Simulation summary

We ran optB88-vdW on ordered HgSe0.25Te0.75 (space group Amm2) (remark: doubtful: it includes the strain energy of another functional's geometry) and found that its enthalpy of formation is -0.06 eV per atom.
We ran r2SCAN on Li4InAsO6 (space group C2) and found that its enthalpy of formation is -1.95 eV per atom.
When ReIn7Ga24P32 (space group P-43m) is calculated with r2SCANh, the enthalpy of formation is -0.46 eV per atom.
We ran r2SCAN+rVV10 on RaSn2O2(OH)2 (space group P21/m) and found that its enthalpy of formation is -1.73 eV per atom.
When Ta2VC3 (space group C2/m) is calculated with r2SCAN, the enthalpy of formation is -0.62 eV per atom.
When InBNAs (space group R3m) is calculated with LDA, the enthalpy of formation is 0.08 eV per atom.
We ran r2SCAN on Sc4CCl5 (space group C2/m) and found that its enthalpy of formation is -1.97 eV per atom.
We ran r2SCAN on CaMgCu2 (space group P4/mmm) and found that its enthalpy of formation is -0.02 eV per atom.
We ran rev-vdW-DF2 on Bi2In2GaSbSe9 (space group Cm) and found that its enthalpy of formation is -0.39 eV per atom.
When Re4Fe2PdNi3 (space group P4mm) is calculated with LDA (remark: doubtful: it includes the strain energy of another functional's geometry), the enthalpy of formation is 0.15 eV per atom.
We ran PBEsol on ordered Rb0.5K0.5ZnP (space group P-3m1) and found that its enthalpy of formation is -0.43 eV per atom.
When Ba8AgAu2 (space group C2/m) is calculated with r2SCAN, the enthalpy of formation is -0.30 eV per atom.
When RuRh4 (space group R-3m) is calculated with optB86b-vdW, the enthalpy of formation is 0.01 eV per atom.
We ran r2SCAN on ZrCuCd (space group Cmcm) and found that its enthalpy of formation is -0.16 eV per atom.
We ran HSE06+D3(BJ) on AuAsS4 (space group P-1) and found that its enthalpy of formation is -0.04 eV per atom.
We ran r2SCAN+rVV10 on MnOF (space group Pmmn) and found that its enthalpy of formation is -2.39 eV per atom.